CuAu-ordered CuAlSe2 (space group P-4m2); HSE06+D3; unit cell volume 86.24 Å³; number of atoms in the cell 4
Li₂MnO₆W (space group #146); r2SCAN+U; unit cell volume (hexagonal axes) 283.5 Å³; number of formula units Z 3
BiGeScTe₂Y₃ (space group #6); PBEsol; unit cell volume (8 atoms) 216.3 Å³
ordered Mg₀.₅Zn₀.₅Te (space group #156); r²SCAN; unit cell volume 124.5 Å³; number of atoms in the cell 4
Ba₂O₄V (space group #139); HSE06; unit cell volume 210.6 Å³; number of atoms in the cell 14
O₃SnZr (space group #221); PBEsol; unit cell volume (Z = 1) 70.47 Å³
cesium tin(IV) iodide double perovskite; optB86b-vdW; unit cell volume 1561 Å³; number of formula units Z 4
Mg₂SiO₄ (magnesium orthosilicate) (space group #227); r²SCAN; unit cell volume 523.6 Å³; number of formula units Z 8